DFT results

## Au3SBr [R3m]
HSE06+D3 results
unit cell volume (hexagonal axes, 15 atoms): 366.8 Å³

## Si3Ge2Sn [P3m1]
DFT-PBE results
unit cell volume: 143.3 Å³
number of formula units Z: 1

## Pd4Pt4Sn [I4/mmm, No. 139]
optPBE-vdW results
unit cell volume: 290.9 Å³
number of atoms in the cell: 18
volume per atom: 16.16 Å³

## Pb4SnS4Se [R3m]
DFT-PBE results
unit cell volume (hexagonal axes, 30 atoms): 817.3 Å³

## Sn2SSe [Amm2]
r2SCAN+rVV10 results
unit cell volume: 201.9 Å³
number of atoms in the cell: 8

## Ba2RuSnO6 [P4/mmm]
SevenNet-l3i5 (machine-learned potential) results
unit cell volume: 140.9 Å³
number of formula units Z: 1
volume per atom: 14.09 Å³

## MoV3S6Se2 [C2/m]
DFT-PBEsol results
unit cell volume: 404.2 Å³
number of atoms in the cell: 24

## F9Hg6PTe4 [P3m1, No. 156]
DFT-r2SCAN results
unit cell volume: 513.4 Å³
number of formula units Z: 1
volume per atom: 25.67 Å³

## Cl3LiV [P-31m, No. 162]
r2SCAN+U results
unit cell volume (Z = 2): 203.2 Å³

## NaCl-type SeSn
DFT (LDA) results
unit cell volume: 206.0 Å³
number of formula units Z: 4

## GeSi3Y5 [P63/mcm, No. 193]
DFT-r2SCAN results
unit cell volume (18 atoms): 423.9 Å³

## omega-Ta
DFT-PBEsol results
unit cell volume (3 atoms): 54.02 Å³